{"compound": "Au3 Sc5", "space_group": "#123", "method": "r2SCAN", "minimum optical phonon frequency ω_min at the Γ point (imaginary modes negative) [cm⁻¹]": 45.86}
{"compound": "Al2 Ca3 N4", "space_group": "#15", "method": "r2SCAN shifted to the HSE06 gap", "E_onset (direct absorption, α = 1/μm) [eV]": 4.08, "computed excess of the optical onset over the energy gap [eV]": 0.33, "E_onset (direct absorption, α = 10/μm) [eV]": 4.57, "589 nm absorption coefficient due to k-conserving transitions [per μm]": 0.00, "ideal PCE at 0.5 μm absorber thickness (direct transitions only) [%]": 0.0}
{"compound": "chiolite Na5Al3F14", "method": "OFR2", "computed band gap [eV]": 6.92}
{"compound": "lithium hydroxide", "space_group": "#129", "method": "r2SCAN+rVV10", "distance to the convex hull [meV atom⁻¹]": 7, "cohesive energy (E_coh) [eV atom⁻¹]": 3.93, "density [g cm⁻³]": 1.56, "measured": "cohesive energy = 266.48 kcal/mol (single crystal, atomization enthalpy at 298.15 K), density = 1.45 g/cm³ (298 K)"}
{"compound": "Ca1 Nb1 O6 V1", "space_group": "#8", "method": "WC", "remark": "doubtful", "directional harmonic mean hole mass ⟨1/mh*⟩⁻¹ [m_0]": 3.850}
{"compound": "Fe4 Hf1 Mn1", "space_group": "#216", "method": "r2SCAN", "elastic shear modulus [GPa]": 78.2, "E [GPa]": 197, "Poisson's ratio": 0.26, "density [g cm⁻³]": 9.45, "modulus of hydrostatic compression [GPa]": 136, "universal anisotropy index A^U": 0.07}
{"compound": "Hf1 Mn3 Pd1 Rh3", "space_group": "#166", "method": "r2SCAN", "largest site-resolved magnetic moment [μB]": 4.06, "saturation magnetic polarisation Js [T]": 1.35, "Fermi-level spin polarization magnitude [%]": 19, "FM stabilisation energy against the most favourable competing order [meV per magnetic atom]": 43.6}
{"compound": "O1 Sb2 Se2", "space_group": "#12", "method": "r2SCAN+rVV10", "atomic volume [Å³ per atom]": 23.9}
{"compound": "Cd1 Ir2 Sn2", "space_group": "#164", "system": "+3% biaxial strain in the (0001) plane", "method": "HSE06", "computed band gap [eV]": 0.00}
{"compound": "In1 Sc2 Te4", "space_group": "#63", "method": "r2SCAN+rVV10", "band center ε_5s − EF of occupied Te states [eV]": -11.07, "tellurium 5p occupation number per atom": 4.6, "band center ε_5p − EF of occupied Te states [eV]": -2.61}
{"compound": "SrYAgTe3", "space_group": "Cmcm", "method": "r2SCAN+rVV10 shifted to the HSE06 gap", "refractive index in the long-wavelength limit": 2.84, "high-frequency relative permittivity": 8.07, "n(589 nm)": 3.24, "long-wavelength Δn": 0.024, "Δn(589 nm)": 0.066, "E_onset (direct absorption, α = 1/μm) [eV]": 1.77}
{"compound": "C10H6Cd2Cl4CuN4O4", "space_group": "C2/c", "method": "r2SCAN+rVV10", "distance to the convex hull [meV atom⁻¹]": 202, "cohesive energy (E_coh) [eV atom⁻¹]": 4.80, "density [g cm⁻³]": 2.53}
{"compound": "Al1 La1 O6 Te1", "space_group": "#149", "method": "HSE06", "computed smallest direct band-gap energy Eg,dir [eV]": 5.75}
{"compound": "B6 Ba2 O12 Pb1", "space_group": "#167", "system": "at 300 K", "method": "r2SCAN", "frequency below which phonons contribute 50% of κL in 100 nm grains [cm⁻¹]": 42}
{"compound": "Ga3 S1 Zr5", "space_group": "#193", "method": "r2SCAN", "Vzz at the Ga nucleus [×10²¹ V/m²]": 4.96, "Ga quadrupolar asymmetry parameter ηQ": 0.30, "size of the Ga NMR quadrupolar coupling CQ [MHz]": 20.5, "highest-frequency Ga NQR line [MHz]": 10.4, "Vzz at the S nucleus [×10²¹ V/m²]": -2.90, "S quadrupolar asymmetry parameter ηQ": 0.00}
{"compound": "Au3 Mg1 Zn2", "space_group": "#123", "method": "r2SCAN", "remark": "metallic, and in good metals electrons carry most of the heat", "K/G": 4.05, "speed of sound (longitudinal) [km s⁻¹]": 3.49, "transverse elastic wave velocity vt [km s⁻¹]": 1.51, "Debye velocity [km s⁻¹]": 1.70, "T_Debye [K]": 200, "theoretical minimum κL [W m-1 K-1]": 0.57}